Mg (magnesium metal) (No. 12) by PET-OMat-S (machine-learned potential) => unit cell volume (6 atoms) 136.4 Å³, volume per atom 22.73 Å³